First-principles data

[DFT (r2SCAN)] CaCuZnGa2 (space group I-4m2): spectral width of the indefinite-permittivity range = 0.00 eV, mean imaginary part of the interband dielectric function from 800 to 2500 nm = 20
[r²SCAN+rVV10] LaInS3 (space group P21/m), at 300 K: cubic anharmonicity of the forces at classical thermal amplitudes as a percentage of the harmonic term = 19, percent of heat-carrying phonon scattering due to four-phonon processes = 7, percentage of lattice thermal conductivity from wave-like tunnelling = 7
[HSE12s] tetragonal ZrNi2B2 (space group I4/mmm): volume = 10 A^3/atom
[DFT (r2SCAN)] rhombohedral SrRhGa2 (space group R-3m): N_4d(E_F) of Sr in states/(eV·Sr atom) = 0.55, N_4d(E_F) of Rh in states/(eV·Rh atom) = 0.48, N_4s(E_F) of Ga in states/(eV·Ga atom) = 0.031, N_4p(E_F) of Ga in states/(eV·Ga atom) = 0.38
[DFT (r2SCAN)] monoclinic Tl2Mn2AsS6 (space group C2/m): Mn atomic magnetic moment μ(Mn) = 3.54 μ_B
[DFT (r2SCAN)] rhombohedral TaNb2Mn9 (space group R-3m): ΔH_f = 0.1 eV per atom
[DFT (r2SCAN)] orthorhombic BaPd2Ga (space group Pmmn): elastic constant C44 = 15.1 GPa, elastic constant C55 = 9.2 GPa, elastic constant C66 = 28.9 GPa
[hybrid DFT (HSE06)] diamond cubic Si, complex of Bi at a substitutional site and a Cl interstitial: E_b for Fermi energy at the conduction band edge (positive if bound) = 0.55 eV, E_b for neutral pair from neutral constituents (positive if bound) = 0.55 eV
[r²SCANh] pyromorphite (Pb5(PO4)3Cl): calculated band gap = 4.5 eV
[DFT (r2SCAN)] monoclinic KTi5Se8(100) surface (space group C2/m), Se termination above Ti: surface formation energy = 0.7 J/m2
[r²SCAN+U] monoclinic LiSrFeF6 (space group P21/c): elastic constant C11 = 107 GPa, elastic constant C12 = 41.7 GPa, elastic constant C13 = 43.4 GPa, elastic constant C22 = 89.8 GPa, elastic constant C23 = 38.9 GPa, elastic constant C33 = 77.2 GPa
[DFT (r2SCAN)] tetragonal TiNiIrZn (space group I-4m2): principal EFG component V_zz at the Zn site = -0.48 ×10²¹ V/m², (V_xx − V_yy)/V_zz at the Zn site = 0.00, Zn quadrupolar coupling constant C_Q (absolute value) = 1.42 MHz, max. NQR freq. (Zn) = 0.427 MHz
[hybrid DFT (HSE06)] triclinic ZnGa2TeSe3 (space group P1): optical dielectric constant = 7.05, real part of the refractive index = 2.66, linear birefringence = 0.051, R (below E_g) = 0.205, α_e = 28.3 Å³ per formula unit
[DFT-PBEsol] CsLiAu2F8 (space group Imm2): ΔH_f = -1.7 eV per atom
[r²SCAN with spin–orbit coupling] triclinic C6H3CsN2O6 (space group P-1), electrons as charge carriers: thermoelectric power (TEP) at 300 K with doping of 1e+18 per cubic centimetre = -674 uV/K, thermoelectric power (TEP) at 300 K with doping of 1e+19 per cubic centimetre = -475 uV/K, thermoelectric power (TEP) at 300 K with doping of 1e+20 per cubic centimetre = -279 uV/K, thermoelectric power (TEP) at 300 K with doping of 1e+21 per cubic centimetre = -93 uV/K
[DFT (r2SCAN)] orthorhombic Mg2Pd5P (space group Pbam): ΔH_f = -0.6 eV per atom
[hybrid DFT (HSE06)] monoclinic Tl2CeSe3 (space group P21/m): calculated direct band gap = 1.13 eV
[optB88-vdW] TiAu4 (space group I4/m): ΔH_f = -0.3 eV per atom
[r²SCAN and r²SCAN+rVV10] rhombohedral MoTeS (space group R3m): static dielectric constant = 16
[r²SCAN+rVV10] melt-quenched amorphous Bi2O3-doped TiO2 (23.5 mol% Bi2O3) (remark: a learned potential made the glass; this method failed its lab check; its conductivities tend to be low): thermal conductivity (Allen-Feldman, 100 K) = 0.369 W/m·K, thermal conductivity (Allen-Feldman, 150 K) = 0.534 W/m·K, thermal conductivity (Allen-Feldman, 200 K) = 0.657 W/m·K, thermal conductivity (Allen-Feldman, 250 K) = 0.745 W/m·K, thermal conductivity (Allen-Feldman, 400 K) = 0.888 W/m·K, thermal conductivity (Allen-Feldman, 500 K) = 0.933 W/m·K
[hybrid DFT (HSE06)] rhombohedral Cs2VI6 (space group R-3m): magnitude of the largest V magnetic moment within atomic spheres = 1.97 μ_B
[r²SCAN+U] MgTi2O4 (space group I41/a): Néel temperature T_N = 30 K, MFA critical temperature T_c = 67 K, θ_CW = -16 K, magnon bandwidth = 48 meV, maximum magnon velocity v_max = 8.6 km s⁻¹, slowest spin-wave velocity v_sw = 6.9 km s⁻¹
[DFT-PBEsol] CsRbLi2Zn2O4 (space group C222): calculated band gap = 2.4 eV
[r²SCAN+rVV10] C11H12O3 (space group C2): ΔH_f = -0.2 eV per atom